Calculations on CdGa4As4Se [R3m, no. 160] with DFT (r2SCAN) yield a vibrational entropy (50 K) of 47 J/(mol K), a vibrational entropy (100 K) of 126 J/(mol K), a vibrational entropy (200 K) of 257 J/(mol K), a vibrational entropy (298 K) of 347 J/(mol K), a vibrational entropy (600 K) of 516 J/(mol K) and a vibrational entropy (1000 K) of 642 J/(mol K).
With r²SCAN+U, we obtain for Mg5Ni3O8 [R-3m] a vibrational entropy (50 K) of 3 J/(mol K), a vibrational entropy (100 K) of 32 J/(mol K), a vibrational entropy (200 K) of 138 J/(mol K), a vibrational entropy (298 K) of 245 J/(mol K), a vibrational entropy (600 K) of 485 J/(mol K) and a vibrational entropy (1000 K) of 678 J/(mol K).
Calculations on SnVO(PO4) [P-1, no. 2] with r²SCAN+U yield a vibrational entropy (50 K) of 12.0 J/(mol K), a vibrational entropy (100 K) of 40.0 J/(mol K), a vibrational entropy (200 K) of 98.4 J/(mol K), a vibrational entropy (298 K) of 148.8 J/(mol K), a vibrational entropy (600 K) of 260.8 J/(mol K) and a vibrational entropy (1000 K) of 355.2 J/(mol K).
With DFT (r2SCAN), we obtain for ordered Mg0.8Hg0.2S [R3m, no. 160] a vibrational entropy (50 K) of 8.0 J/(mol K), a vibrational entropy (100 K) of 19.6 J/(mol K), a vibrational entropy (200 K) of 41.6 J/(mol K), a vibrational entropy (298 K) of 58.4 J/(mol K), a vibrational entropy (600 K) of 91.0 J/(mol K) and a vibrational entropy (1000 K) of 116.0 J/(mol K).